Task: estimate the r2SCAN+U+rVV10 result for NaTl2MnCl5 in Cmc21.
Answer: E_above_hull 56 meV per atom, crystallographic density Dx 4.64 g/cm³ and energy of formation including the spin-orbit interaction -1.449 eV atom⁻¹